Calculated properties

Calculations on Cu2CdGeTe2Se2 (space group C2) with r2SCAN with independent particles and HSE06's gap, where absorption reaches 1 per μm yield an absorption onset (α = 1 μm⁻¹) of 1.03 eV.